tetragonal La2Pt3CuSb4 (#115)
functional: DFT-r2SCAN
ΔE_hull: 66 meV atom⁻¹
cohesive energy of the solid: 4.79 eV/atom
total DOS at the Fermi energy: 0.28 per eV per atom
unrenormalised electronic heat capacity coefficient: 6.6 mJ/(mol K²)
density: 10.3 g/cm3
formation energy with SOC: -0.876 eV/atom

tetragonal Y5As4P (#87)
functional: DFT-r2SCAN
ΔE_hull: 3 meV atom⁻¹
cohesive energy of the solid: 5.37 eV/atom
total DOS at the Fermi energy: 0.08 per eV per atom
unrenormalised electronic heat capacity coefficient: 1.8 mJ/(mol K²)
density: 5.29 g/cm3

tetragonal TaNbIn(100) (#107), slab thickness = 3.5 Å
functional: PBEsol+DMFT
electronic heat capacity coefficient: 14.451 mJ/(mol K²)

orthorhombic Y3Ru (#63)
functional: DFT-r2SCAN
ΔE_hull: 26 meV atom⁻¹
cohesive energy of the solid: 4.93 eV/atom
total DOS at the Fermi energy: 0.94 per eV per atom
unrenormalised electronic heat capacity coefficient: 8.84 mJ/(mol K²)
density: 5.67 g/cm3

BaAu2Ge2 (I4/mmm)
functional: DFT-r2SCAN
ΔE_hull: 14 meV atom⁻¹
cohesive energy of the solid: 3.85 eV/atom
total DOS at the Fermi energy: 0.35 per eV per atom
unrenormalised electronic heat capacity coefficient: 4.15 mJ/(mol K²)
density: 9.83 g/cm3
formation energy with SOC: -0.524 eV/atom

LaInGe (Cmcm)
functional: DFT-r2SCAN
ΔE_hull: 46 meV atom⁻¹
cohesive energy of the solid: 4.12 eV/atom
total DOS at the Fermi energy: 0.36 per eV per atom
unrenormalised electronic heat capacity coefficient: 2.52 mJ/(mol K²)
density: 7.00 g/cm3

Zr2Ni2Sn (P42/mnm)
functional: DFT-r2SCAN
C_V at 50 K: 35.5 J/(mol K)
C_V at 100 K: 83.5 J/(mol K)
C_V at 200 K: 112.0 J/(mol K)
C_V at 298 K: 118.5 J/(mol K)
C_V at 600 K: 123.0 J/(mol K)
C_V at 1000 K: 124.0 J/(mol K)

HfTaFe (I4mm)
functional: DFT-r2SCAN
ΔE_hull: 96 meV atom⁻¹
cohesive energy of the solid: 6.36 eV/atom
total DOS at the Fermi energy: 0.75 per eV per atom
unrenormalised electronic heat capacity coefficient: 5.31 mJ/(mol K²)
density: 13.81 g/cm3
formation energy with SOC: -0.047 eV/atom